Task: estimate the PBEsol result for IrPtAg₂ (No. 123).
Answer: magnetic moment 0.33 μB/formula unit

Task: estimate the PBEsol result for ErTaO₂S₂ (No. 166) (remark: another spin order may be lower).
Answer: total spin moment 2.72 μB per formula unit

Task: estimate the r2SCAN result for Na₂Zn₃ (No. 166).
Answer: magnetic moment per formula unit 0.00 μB

Q: What does r2SCAN give for antiperovskite tetracobalt nitride?
A: The total spin moment per formula unit is 6.70 μB.

Q: What does r2SCAN give for V2CoC2 (I4/mmm)?
A: The net magnetic moment is 0.00 μB/formula unit.

Task: estimate the HSE06 result for RbAuI₂ (No. 140).
Answer: magnetic moment 0.00 μB/formula unit

Task: estimate the r2SCANh result for Li₂ZnBe₂Se₄ (No. 115).
Answer: magnetic moment 0.00 μB/formula unit

Task: estimate the r2SCAN result for TbNi2P2 (I4/mmm) (remark: 4f moments left out).
Answer: M_tot 0.00 μB per formula unit

Q: What does r2SCAN give for Sr₃Ge₂N₂ (No. 11)?
A: The net magnetic moment is 0.00 μB/formula unit.

Q: What does r2SCAN give for Tl₃CuF₆ (No. 166)?
A: The magnetic moment is 0.00 μB per formula unit.

Q: What does PBE+U give for Be₄EuCo₄ (No. 137) (remark: another spin order may be lower)?
A: The M_tot is 5.26 μB per formula unit.

Q: What does r2SCAN+U give for CsV(SO4)2 (R-3)?
A: The magnetic moment is 2.00 μB per formula unit.